Calculated properties

- LaFeSi [P4/nmm]: revPBE cell volume (6 atoms) 123.8 Å³, volume per atom 20.64 Å³
- HgZn4Te5 [R3m]: PET-MAD-S 1.6 (machine-learned potential) cell volume (hexagonal axes) 895.2 Å³, number of formula units Z 3
- PtPd2Au [P4/mmm]: r2SCAN+rVV10 cell volume 61.54 Å³, number of formula units Z 1
- Ge3Si2C3 [Fmm2]: r²SCAN cell volume (32 atoms) 428.0 Å³, volume per atom 13.37 Å³
- lead(II) zirconate [Amm2]: PBEsol cell volume (10 atoms) 144.6 Å³
- RuCu2Zn5 [I4/mmm]: r²SCAN cell volume (16 atoms) 207.0 Å³, volume per atom 12.94 Å³
- MgCd2Zn2O5 [R3m]: HISS cell volume (hexagonal axes) 399.6 Å³, number of atoms in the cell 30, volume per atom 13.32 Å³
- ZrTa2C3 [P-3m1]: PBEsol cell volume 68.79 Å³, number of atoms in the cell 6
- Ti3TaNi12 [P-6m2]: r²SCAN cell volume (Z = 1) 185.0 Å³, volume per atom 11.56 Å³
- TiPtSi2 [Pmn21]: PBE cell volume 116.9 Å³, number of formula units Z 2
- ordered Ge0.25Si0.75 [P-3m1]: GFN1-xTB (tight binding) cell volume (8 atoms) 180.5 Å³, volume per atom 22.56 Å³
- Cs2P2Se6 [Immm]: r2SCAN+rVV10 cell volume (20 atoms) 644.4 Å³, volume per atom 32.22 Å³
- PBr3 [Pnma]: r2SCAN+D4 cell volume 525.4 Å³, number of formula units Z 4
- Li2AlBO4 [I-4]: r²SCAN cell volume (16 atoms) 137.9 Å³
- Ti7Re(CO3)16 [P-1]: r²SCAN cell volume (Z = 1) 833.8 Å³
- HfZrN2 [P3m1]: PBEsol cell volume 185.1 Å³, number of formula units Z 4
- In4GaP4Bi [R3m]: PBEsol cell volume (hexagonal axes, 30 atoms) 794.7 Å³, volume per atom 26.49 Å³
- ScNi2P2 [I4/mmm]: PET-OMat-S (machine-learned potential) cell volume (10 atoms) 130.9 Å³
- WC-type zirconium monosulfide [P-6m2]: LDA cell volume 34.07 Å³, number of formula units Z 1
- Mg3La3AuIn2 [P-62m]: r²SCAN cell volume (9 atoms) 249.2 Å³
- YInN2 [Pmn21]: r²SCAN cell volume (8 atoms) 135.2 Å³, volume per atom 16.91 Å³
- Mg5TiGa2 [C222]: PBEsol cell volume 304.6 Å³, number of formula units Z 2
- wurtzite zinc monoxide: r2SCAN+D4 cell volume (4 atoms) 47.13 Å³
- ZrS2 [I41/amd]: PET-MAD-S 1.6 (machine-learned potential) cell volume 287.5 Å³, number of atoms in the cell 12